DFT (r2SCAN) gives rhombohedral Rh-Pt-Ag compound RhPt2Ag (No. 166) a Weiss temperature θ_W of 430 K. r²SCAN+rVV10 shifted to the HSE06 gap predicts that monoclinic rubidium silver lanthanum bromide (RbAgLa2Br8) (No. 10) has a long-wavelength limit of the optical refractive index n_∞ of 1.84, a high-frequency relative permittivity of 3.39, an index of refraction n for 589 nm light of 1.89, a long-wavelength birefringence of 0.100, an optical birefringence at 589 nm of 0.115 and an Abbe no. of 25. r²SCAN+rVV10 shifted to the HSE06 gap predicts that triclinic C12H14N4O6 (No. 2) has a direct absorption edge (α = 1 μm⁻¹) of 4.26 eV, a calculated absorption onset relative to the band gap of 0.63 eV, a direct absorption edge (α = 10 μm⁻¹) of 4.32 eV, an α_direct at λ = 589 nm of 0.00 per μm and an ideal PCE at 0.5 μm absorber thickness (direct transitions only) of 0.1 %. DFT (LDA) predicts that cubic Ca-Y-Zn compound CaYZn2 (No. 225) has a density of states N(E) averaged over approximately E_F ± 0.2 eV of 0.643 states/eV per atom and a Fermi-surface average of v_F of 4.663 10⁵ m/s. AM05 gives the V_Fe^{0} defect (next to 2 Fe, 6 Ga and 3 Mo) in hexagonal Mo-Fe-Ga compound MoFeGa (No. 189) (27 atoms per supercell) a density of states N(E) averaged over approximately E_F ± 0.4 eV of 0.686 states/eV per atom, a degree of spin polarisation around E_F of 0.48 %, a cell spin magnetic moment of 1.215 μ_B and a max. atomic spin moment m_s of 0.419 μ_B. r²SCAN+U predicts that orthorhombic sodium nickel osmium oxide (NaNiOsO4) (No. 26) has a net spin moment of 0.08 μB per atom. DFT (r2SCAN) gives monoclinic hafnium copper germanide (Hf2CuGe2) (No. 12) a modulus of rigidity (G) of 78.9 GPa, an elastic modulus (E) of 201 GPa, a Poisson's ratio ν of 0.27, a density ρ of 11.2 g/cc, a bulk modulus (K) of 149 GPa and a universal anisotropy of 0.36. r²SCAN+U predicts that CaYMo2O8 (I-4) has an energy above the hull (EAH) of 28 meV per atom and a density ρ of 4.92 g/cc.